Q: What does DFT (r2SCAN) give for monoclinic CaPdGa₁₁ [C2/m]?
A: The nearest-neighbour Ga–Ga distance is 2.59 Å, the nearest-neighbour Pd–Ga distance is 2.59 Å and the nearest-neighbour Ca–Ga distance is 3.31 Å.

Task: estimate the r2SCAN+SOC result for orthorhombic SrIn₄Se₇ [Pmn2₁].
Answer: spin splitting of the valence band 10 meV, valence-band linear Rashba/Dresselhaus spin-splitting coefficient 0.20 eV Å and conduction-electron spin splitting 0.00 meV

Task: estimate the DFT (LDA) result for orthorhombic Ba₂MgBi₂ [Cmc2₁] (remark: doubtful: it includes the strain energy of another functional's geometry).
Answer: enthalpy of formation -0.85 eV/atom

Task: estimate the DFT (r2SCAN) result for tetragonal Ti₂AgSn [P4/mmm].
Answer: free-carrier plasma energy without interband screening 3.04 eV, minimum unscreened ħω_p over polarizations 1.37 eV, lowest plasmon excitation energy 14.37 eV, fraction of incident sunlight absorbed by an opaque specimen 47 %, luminous transmittance T_lum for a 10 nm thin film 26 % and spectral width of the hyperbolic regime 0.00 eV

Task: estimate the DFT (r2SCAN) result for tetragonal Hf₂ZrRh [P4/mmm].
Answer: incompressibility 129 GPa

Q: What does r2SCAN+rVV10 give for monoclinic AgAlP₂S₆ [C2]?
A: The largest phonon frequency in the Brillouin zone is 592 cm^-1, the highest LO phonon frequency at Γ is 584 cm^-1, the mean phonon frequency is 265 cm^-1, the Debye characteristic temperature from the first moment of the phonon spectrum is 508 K, the largest gap in the phonon spectrum is 88 cm^-1 and the zero-point energy is 49.3 meV/atom.

Task: estimate the hybrid DFT (HSE06) result for monoclinic YScLu₄Ta₂O₁₄ [C2/m].
Answer: calculated energy gap 4.88 eV

Task: estimate the PET-OMAD-S (machine-learned potential) result for tetragonal CaRuAl₂ [P4/mmm].
Answer: min. optical phonon freq. at Γ (imag. as negative) 144.4 cm^-1

Task: estimate the SCAN0 result for SrAgSeCl [P4/nmm] (on the lattice of SrAgTeCl).
Answer: calculated energy gap 2.67 eV

Task: estimate the HSE06+SOC result for electrons in the conduction band of triclinic C₂₀H₂₆O₁₆Zn₂ [P1̄].
Answer: thermoelectric power at 900 K and a carrier density of 1e+18 cm⁻³ -702 μV/K, thermoelectric power at 900 K and a carrier density of 1e+19 cm⁻³ -504 μV/K, thermoelectric power at 900 K and a carrier density of 1e+20 cm⁻³ -304 μV/K and thermoelectric power at 900 K and a carrier density of 1e+21 cm⁻³ -84 μV/K

Q: What does DFT (r2SCAN) give for hexagonal BaPd₆As₄ [P6̄m2]?
A: The intraband plasma frequency is 3.73 eV, the root-mean-square Fermi velocity is 4.11 ×10⁵ m/s, the figure of merit ρ0λ is 15.3 ×10⁻¹⁶ Ω m², the ωp,min is 3.42 eV, the ħω_p (max) is 4.29 eV and the figure of merit ρλ along the optimal transport axis is 11.7 ×10⁻¹⁶ Ω m².

Task: estimate the DFT (r2SCAN) result for monoclinic Ca₂Mg₂PuN₄ [C2/m].
Answer: Pu-site μ_spin magnitude (incl. SOC) 3.40 μ_B

Q: What does DFT (r2SCAN) give for tetragonal Nb₂FePtSn₂ [I4̄2d]?
A: The isochoric specific heat capacity (298 K) is 0.208 J/(g K).

Task: estimate the r2SCAN+rVV10 result for monoclinic InMoO₄(O₂) [P2₁/m].
Answer: enthalpy of formation -1.51 eV/atom

Q: What does DFT (r2SCAN) give for cubic Mn₆AlGaN₂ [Fm3̄m] (remark: without LO-TO splitting)?
A: The highest-frequency Γ mode without LO–TO splitting is 630 cm^-1.

Q: What does r2SCAN+rVV10 give for amorphous In₀.₅₄Sn₀.₄Si₀.₀₆O₁.₇₃ (remark: a learned potential made the glass)?
A: The specific heat capacity in the harmonic approximation at 500 K is 0.438 J/(g K) and the specific heat capacity in the harmonic approximation at 600 K is 0.453 J/(g K).

Task: estimate the r2SCAN+U result for monoclinic NaNi(SO₄)F [C2/c].
Answer: magnitude of the Ni quadrupole coupling constant 25.0 MHz, highest zero-field quadrupole resonance frequency of the Ni nuclei 12.6 MHz, Vzz(S) 0.52 ×10²¹ V/m², (Vxx − Vyy)/Vzz at the S site 0.64, magnitude of the S quadrupole coupling constant 0.873 MHz and highest zero-field quadrupole resonance frequency of the S nuclei 0.465 MHz

Task: estimate the DFT (r2SCAN) result for tetragonal BaC₄O₄ [I4/mcm].
Answer: Vzz(O) -13.1 ×10²¹ V/m², (Vxx − Vyy)/Vzz at the O site 0.60, magnitude of the O quadrupole coupling constant 8.14 MHz and highest zero-field quadrupole resonance frequency of the O nuclei 2.30 MHz

Q: What does r2SCAN+rVV10 give for LiBa2AgP2 [P-6m2]?
A: The energy above the convex hull is 1 meV/atom, the energy of cohesion is 3.73 eV/atom and the mass density is 4.90 g/cm^3.

Q: What does DFT-PBEsol give for EuPdIn2 [Cmcm]?
A: The minority-spin electron-phonon coupling constant λ is 0.29 and the transport e-ph coupling strength of minority-spin electrons is 0.29.

Q: What does DFT (r2SCAN) give for a dilute Mo dopant in fluorite-type CoSi₂ [Fm3̄m] (remark: it replaces Si; with a chemical potential of -0.25 eV for the replaced atom)?
A: The ΔH_sol (elemental solute reference) is 0.48 eV.

Task: estimate the r2SCAN with HSE06 band edges result for V_{O} in cassiterite (SnO₂) (under the most favorable growth conditions for the defect).
Answer: formation energy with the Fermi level at midgap -0.03 eV

Q: What does r2SCAN+SOC give for electrons in the conduction band of monoclinic Ca₃Ge₂P₄ [P2₁/c] (remark: The undoped crystal's own electrons and holes change the coefficient by 10 μV/K or more up to 10¹⁸ per cm³ at 900 K, and the second set's often at heavier doping and lower temperature too. Those values hang on the gap, and on giving electrons and holes the same relaxation time. r2SCAN usually makes a gap too narrow. HSE06 gives these bands a gap of 1.37 eV)?
A: The thermoelectric power at 300 K and a carrier density of 1e+18 cm⁻³ is -521 μV/K, the thermoelectric power at 300 K and a carrier density of 1e+19 cm⁻³ is -324 μV/K, the thermoelectric power at 300 K and a carrier density of 1e+20 cm⁻³ is -148 μV/K and the thermoelectric power at 300 K and a carrier density of 1e+21 cm⁻³ is -39 μV/K.

Q: What does hybrid DFT (HSE06) give for monoclinic CuInI₄ [C2/m]?
A: The calculated Eg (direct) is 0.827 eV.